Computed values

orthorhombic CaMg4Zn (Pmma, #51)
functional: r2SCAN
volume of the unit cell: 288.1 Å³
number of atoms in the cell: 12
volume per atom: 24.01 Å³

monoclinic Al2Se5 (Cc, #9)
functional: HSE06+D3
unit cell volume: 724.6 Å³
number of atoms in the cell: 28